Simulation summary

1. hexagonal BN(0001)/trigonal GaPO4(0001) junction: r2SCAN+rVV10 shortest distance across 1.57 Å
2. hexagonal Zr(0001)/monoclinic As2S3(010) junction: r2SCAN+rVV10 shortest distance across 2.46 Å, interface dipole -0.593 eV
3. tetragonal Ta3B2(100)/PbFCl-type NdOCl(001) junction: r2SCAN+rVV10 shortest distance across 2.50 Å, interface dipole 0.689 eV
4. F-43m CdTe(100) on F-43m InSb(100), fit 2: r2SCAN+rVV10 shortest distance across 2.76 Å
5. 4H SiC(0001)A/hexagonal WS2(0001) junction: r2SCAN+rVV10 shortest distance across 2.39 Å
6. hexagonal AlN(11-20)/orthorhombic PdF4(100) junction: r2SCAN+rVV10 shortest distance across 1.47 Å
7. orthorhombic Pt2Ge3(100)/hexagonal CdS(10-10) junction: r2SCAN+rVV10 shortest distance across 2.36 Å
8. body-centered tetragonal In(001)/cubic InSb(100) junction: r2SCAN+rVV10 shortest distance across 2.91 Å, interface dipole -0.897 eV
9. hexagonal Hf(0001)/trigonal CaMg2Bi2(0001) junction: r2SCAN+rVV10 shortest distance across 2.89 Å, interface dipole 1.49 eV
10. orthorhombic Co2Si(001)/monoclinic TiS3(001) junction: r2SCAN+rVV10 shortest distance across 2.06 Å, interface dipole -0.22 eV
11. R-3m RbHoS2(11-20) on Fd-3m Si(111), fit 2: r2SCAN+rVV10 shortest distance across 2.25 Å
12. cubic TiW(100) [bcc (100)]/trirutile MgTa2O6(100) junction: r2SCAN+rVV10 shortest distance across 1.90 Å, interface dipole -1.46 eV